First-principles data

Formula, Space group, Method, Result
L11 CuNi, -, EAM (force field), cell volume (hexagonal axes) 67.95 Å³; number of formula units Z 3
NbAs, #129, PET-MAD-S 1.6 (machine-learned potential), cell volume (Z = 2) 69.34 Å³
Heusler Co2TiAl, #225, vdW-DF3-opt2, cell volume (Z = 4) 193.9 Å³
CuAu-ordered GaAlAs2, P-4m2, r2SCAN+D3(BJ)-ATM, cell volume (4 atoms) 90.30 Å³
RbLiZnO2, #119, r2SCAN+rVV10, cell volume 137.7 Å³; number of atoms in the cell 10; volume per atom 13.77 Å³
La2RuScO6, #225, SevenNet-l3i5 (machine-learned potential), cell volume (40 atoms) 525.9 Å³
CrMnPt4Al2, #99, PET-OMat-S (machine-learned potential), cell volume (8 atoms) 117.3 Å³; volume per atom 14.66 Å³
InV2O4, #141, DFT-r2SCAN, cell volume (28 atoms) 326.5 Å³
RbNaIrF6, #149, DFT-HSE06, cell volume (Z = 1) 170.0 Å³; volume per atom 18.89 Å³
Tl2PdF3Br, #38, SevenNet-l3i5 (machine-learned potential), cell volume (Z = 2) 336.0 Å³; volume per atom 24.00 Å³
GaAl2P3, #44, DFT-HSE06, cell volume 245.2 Å³; number of atoms in the cell 12; volume per atom 20.43 Å³
Hf2NiIr, #225, DFT-r2SCAN, cell volume (Z = 4) 266.0 Å³
Cd2HgS2Te, #119, Stillinger-Weber (force field), cell volume 332.4 Å³; number of formula units Z 2; volume per atom 27.70 Å³
KNaLaAg(BO3)2, P21/c, DFT-HSE06, cell volume (48 atoms) 680.6 Å³
HoPt3, #221, DFT-r2SCAN, cell volume 67.84 Å³; number of atoms in the cell 4
SrPdAu4, #187, DFT-PBEsol, cell volume (6 atoms) 120.6 Å³; volume per atom 20.11 Å³
Al2GaB2P5, #8, AM05, cell volume 328.3 Å³; number of formula units Z 2; volume per atom 16.42 Å³
Ca4PbBi2O2, #25, DFT-PBEsol, cell volume 219.6 Å³; number of atoms in the cell 9; volume per atom 24.40 Å³
LiCoPO4, #62, r2SCAN+U, cell volume 283.6 Å³; number of formula units Z 4
ZrNi3, Pm-3m, EAM (force field), cell volume (4 atoms) 51.27 Å³
Na2SiO3, #36, DFT-HSE06, cell volume 308.9 Å³; number of formula units Z 4
Ba2ThCu2Se5, C2/m, SevenNet-0 (machine-learned potential), cell volume (20 atoms) 543.1 Å³
GeHfN2, #166, DFT-PBE, cell volume (hexagonal axes) 155.5 Å³; number of formula units Z 3
LaAuAl3, #107, optB88-vdW, cell volume 210.2 Å³; number of formula units Z 2
TiTaMoAl, #47, DFT-r2SCAN, cell volume 64.96 Å³; number of atoms in the cell 4
Be2Zn3S2Se3, #160, DFT-PBEsol, cell volume (hexagonal axes) 568.4 Å³; number of atoms in the cell 30; volume per atom 18.95 Å³
K2Zr(PO4)2, #147, r2SCAN+rVV10, cell volume (Z = 1) 205.1 Å³
YBiO4, #13, DFT-r2SCAN, cell volume (Z = 2) 157.8 Å³; volume per atom 13.15 Å³
Ti4NbN5, #166, GFN1-xTB (tight binding), "cell volume (hexagonal axes, 30 atoms) 256.8 Å³"
MgPd5Sn, #123, PET-OMat-S (machine-learned potential), cell volume (7 atoms) 121.8 Å³; volume per atom 17.40 Å³
AgInSn, #46, PET-OMAD-S (machine-learned potential), cell volume (12 atoms) 265.6 Å³
Ba7B16O31, #5, DFT-r2SCAN, cell volume 1494 Å³; number of formula units Z 2